Computed values

Within DFT-r2SCAN, platinum copper silicide (Pt3CuSi5) in C2/c, #15 is found to have an interband imaginary permittivity ε″ at 0.5 eV of 104, an interband imaginary permittivity ε″ at 0.75 eV of 56, an interband imaginary permittivity ε″ at 1 eV of 24, an interband imaginary permittivity ε″ at 1.25 eV of 15, an interband imaginary permittivity ε″ at 1.5 eV of 11 and an interband imaginary permittivity ε″ at 2 eV of 9.3.
Within HISS, intermetallic Ni2AuZn in P4/mmm, #123 (remark: doubtful: the cell isn't fully relaxed) is found to have a net spin moment of 0.49 μB/atom.
magnesium manganese oxide (MgMnO3) in R-3, #148 was studied in r2SCAN+U (remark: without LO-TO splitting), where its highest phonon wavenumber at q = 0 (without LO–TO splitting) equals 689 1/cm.
Within DFT-r2SCAN, intermetallic Ti4NbAl3 in P4/mmm, #123 is found to have a Re ε_r at 633 nm wavelength of 0.84 and an ε_2 at 633 nm of 31.
Within r2SCAN + SOC, CrGe2F6 in C2/c, #15 is found to have a magnetocrystalline anisotropy energy per unit volume of 0.085 MJ/m³ and a magnetic anisotropy energy (MAE) of 0.067 meV per magnetic atom.
tungsten cobalt phosphide (WCoP8) in P-31c, #163 was studied in DFT-r2SCAN, where its DOS at E_F equals 0.35 per eV per atom.
Within DFT-PBEsol, intermetallic MnNi5Fe2 in I4/mmm, #139 (-1% biaxial strain in the (001) plane) is found to have a net spin moment of 1.39 μB/atom.
strontium gallium phosphide (Sr3Ga2P4) in C2/c, #15 was studied in r2SCAN+rVV10, where its bulk modulus K equals 56 GPa.
Hole-type charge carriers in Pb2HgO2Cl2 in C2/m, #12 was studied in HSE06 + SOC, where its maximum PF/τ at 300 K with a Seebeck coefficient of at least 100 μV/K in magnitude equals 4.1 ×10¹⁰ W/(m K² s).
Within PET-OMAD-S (machine-learned potential), lead cadmium selenide (PbCd4Se5) in I-4, #82 is found to have a bulk modulus K of 47 GPa.
magnesium palladium aluminum germanide (Mg3PdAl3Ge2) in P-62m, #189 was studied in TPSS (remark: doubtful: it includes the strain energy of another functional's geometry), where its ΔH_f equals -0.36 eV/atom.
Within r2SCAN+rVV10, the (100) surface of USbTe in P4/nmm (ending in USbTe over USbTe) is found to have a surface energy γ of 1.06 J/m².
Interstitial Ni in wurtzite AlN in P63mc was studied in DD-RSH-CAM, where its PL band width W(300 K) for hole capture by the +1 state equals 0.72 eV.
intermetallic Mg5Ag4Zn in P4/mmm, #123 was studied in DFT-r2SCAN, where its interband imaginary permittivity ε″ at 0.5 eV equals 43, its interband imaginary permittivity ε″ at 0.75 eV equals 25, its interband imaginary permittivity ε″ at 1 eV equals 22, its interband imaginary permittivity ε″ at 1.25 eV equals 22, its interband imaginary permittivity ε″ at 1.5 eV equals 26 and its interband imaginary permittivity ε″ at 2 eV equals 16.
NaPdIO6 in P312, #149 was studied in DFT-r2SCAN, where its magnitude of e²qQ/h at the I site equals 102 MHz, its position of the highest-frequency peak in the iodine NQR spectrum equals 30.5 MHz, its V_zz at the O nucleus equals -15.0 ×10²¹ V/m², its O quadrupolar asymmetry parameter η_Q equals 0.66, its magnitude of e²qQ/h at the O site equals 9.26 MHz and its position of the highest-frequency peak in the oxygen NQR spectrum equals 2.59 MHz.
Within DFT-r2SCAN, a HfGe/AlN(0001) Schottky junction is found to have an areal energy density of the interface of 2.15 J/m².
Within r2SCAN with HSE06 band edges, a molybdenum-on-magnesium antisite in tetragonal strontium magnesium molybdate (remark: further charges may be stable) is found to have a PL band width W(300 K) for hole capture by the +3 state of 0.72 eV.
VMoPt4 in Pmmm was studied in MACE-MPA-0 (machine-learned potential), where its lowest Γ-point phonon frequency excluding acoustic modes (imaginary reported as negative) equals 70.54 1/cm.
Within DFT-r2SCAN, terbium gold antimonide (Tb3Au3Sb4) in I-43d, #220 is found to have an average phonon frequency of the Tb atoms of 91 1/cm, an average phonon frequency of the Au atoms of 88 1/cm and an average phonon frequency of the Sb atoms of 121 1/cm.
Within DFT-HSE06, Sc2SbBi in P6_3/mmc, #194 is found to have a bulk modulus K of 68 GPa.
Within r2SCAN+rVV10, B0.61C0.21N0.18 glass (mass density 2.033 g cm⁻³) (remark: a learned potential made the glass) is found to have a Young's modulus of 204.802 GPa, an average coordination number Z of 3.733, an average bond length of 1.611 Å, an E_form of -0.100 eV/atom and a scalar pressure of -4.127 GPa.
Within r2SCAN shifted to the HSE06 gap, YSeF (yttrium fluoroselenide) in P-6m2, #187 is found to have a calculated excess of the optical onset over the energy gap of 0.04 eV, a direct absorption onset at α = 10 μm⁻¹ of 3.94 eV, an absorption coefficient at 589 nm from direct transitions of 0.00 per μm and an ideal solar cell efficiency for a 0.5 μm thick absorber with direct absorption only of 14.7 %.
intermetallic NbPd6Ag in P4/mmm, #123 was studied in DFT-r2SCAN, where its Fermi-level DOS projected onto Nb 4d orbitals (per eV per Nb atom) equals 0.72, its Fermi-level DOS projected onto Pd 4d orbitals (per eV per Pd atom) equals 0.55 and its Fermi-level DOS projected onto Ag 4d orbitals (per eV per Ag atom) equals 0.14.
Co7Ge3 in C2/m was studied in r2SCAN+DMFT at 600 K with a fixed double counting, paramagnetic, where its gap in the paramagnetic DMFT spectral function equals 0.0 eV, its maximum root-mean-square z component of the instantaneous local moment in DMFT equals 1.61 Bohr magnetons and its largest dynamically screened local magnetic moment along a single axis in the paramagnetic phase (DMFT) equals 1.00 Bohr magnetons.